Simulation summary

## Ba2LuCu3O6 (space group P4/mmm)
r2SCAN+U results
average Ba Bader charge: 1.53 e
average Lu Bader charge: 2.22 e
average Cu Bader charge: 0.86 e
average O Bader charge: -1.31 e

## Cs3Tl(SeO4)2 (space group P-3m1)
r2SCAN results
distance between the nearest selenium and oxygen atoms: 1.63 angstrom
distance between the nearest thallium and oxygen atoms: 2.77 angstrom
distance between the nearest cesium and oxygen atoms: 2.91 angstrom

## Zn2AlTe4 (space group P-42m)
r2SCAN+rVV10 results
incompressibility: 38 GPa

## Ta2W2Se7Te (space group Pm)
r2SCAN results
electronic DOS in a window of about ±0.4 eV centered on the Fermi energy: 0.420 states/eV per atom

## FeSn2 (space group Fddd)
r2SCAN results
average volume of iron atoms by Bader partitioning: 13.9 Å3
average volume of tin atoms by Bader partitioning: 22.6 Å3

## MnCo3B4 (space group Pm)
r2SCAN results
free-carrier plasma frequency: 2.38 eV
square root of the mean-square Fermi velocity: 1.96 ×10⁵ m/s
ρ0λ product: 18.5 ×10⁻¹⁶ Ω m²
smallest intraband plasma frequency: 2.11 eV
Drude plasma energy (maximum over directions): 2.55 eV
ρ × λ (best axis): 16.8 ×10⁻¹⁶ Ω m²

## Te2O3F2 (space group P-1)
GW (G0W0 from r2SCAN) results
theoretical E_gap: 5.3 eV

## HfVIrAl (space group F-43m)
r2SCAN+SOC results
orbital moment of Hf for a-axis magnetisation: 0.012 Bohr magnetons
orbital moment of V for a-axis magnetisation: -0.008 Bohr magnetons
orbital moment of Ir for a-axis magnetisation: -0.007 Bohr magnetons

## ScTiPd6 (space group P4/mmm), +2% biaxial strain in the (001) plane, other dimensions held
TPSS results
theoretical E_gap: 0.0 eV

## CsTlIn2I4 (space group P2/m), neutral Cs vacancy, 32-atom cell, from the pure elements
WC results
remark: doubtful: it includes the strain energy of another functional's geometry
E_form: 3.3 eV

## Mo5IrAl2 (space group P-4m2)
HISS results
electronic DOS in a window of about ±0.2 eV centered on the Fermi energy: 0.472 states/eV per atom

## PtO2 (space group R-3m), (0001) slab
r2SCAN+D4 results
surface ionization energy: 7.2 eV